## SrMnIrO6 [P312, no. 149], element: Li
the filling of voids (a learned potential's choice of filling) results
Li atoms taken up per formula unit: 1